{"formula": "Ge(100) (Fd-3m)/ZnGeAs2(100) (I-42d), lattice match 2", "xc": "r2SCAN+rVV10", "remark": "this method missed its lab check", "valence band discontinuity ΔEv (positive if higher in Ge) [eV]": 0.18, "conduction band discontinuity ΔEc (positive if higher in Ge) [eV]": -0.05}